{"compound": "scandium monosilicide", "space_group": "Amm2", "method": "r2SCAN", "V/N [A^3/atom]": 19}
{"compound": "ordered Mg0.5Zn0.5Te", "space_group": "P-4m2", "system": "conduction electrons", "method": "HSE06+SOC", "absolute Seebeck coefficient S(T = 300 K) at doping level N = 1e+18 cm⁻³ [uV/K]": -260, "absolute Seebeck coefficient S(T = 300 K) at doping level N = 1e+19 cm⁻³ [uV/K]": -99, "absolute Seebeck coefficient S(T = 300 K) at doping level N = 1e+20 cm⁻³ [uV/K]": -55}
{"compound": "KLi2P", "space_group": "Fm-3m", "method": "optPBE-vdW", "V/N [A^3/atom]": 19}
{"compound": "film of orthorhombic BaI2(100) on cubic BaO(100)", "method": "r2SCAN+rVV10 with HSE06 band edges", "valence band offset (BaI2 relative to BaO) [eV]": -2.64, "conduction band offset (BaI2 relative to BaO) [eV]": -1.97}
{"compound": "CaTi2O4-type magnesium chromite", "method": "revPBE+D3", "m_spin(Cr) [Bohr magnetons]": 2.26, "experimental value": "MgCr2O4 (phase not stated): ordered moment = 2.63 μB (for Cr, 4.2 K)"}
{"compound": "C6H12Bi2O8", "space_group": "P-1", "method": "HSE06+BSE", "binding energy of the lowest zero-momentum exciton [eV]": 1.968}
{"compound": "Ni(111) on a Hf-terminated SrHfO3(010) substrate", "method": "r2SCAN+rVV10", "remark": "this method failed a lab check: a work of adhesion's change between two substrates", "ideal work of separation (W_sep) [J/m2]": 1.57, "work of adhesion (capped at twice the metal surface energy) [J/m2]": 1.57, "wetting angle [degrees]": 111}
{"compound": "palladium thiophosphate", "space_group": "P-3m1", "system": "N-for-S substitution, 6i site at (0.18, 0.82, 0.19)", "method": "r2SCAN+rVV10 with HSE06 band edges", "emission linewidth at 300 K for electron capture by the 0 charge state [eV]": 0.33}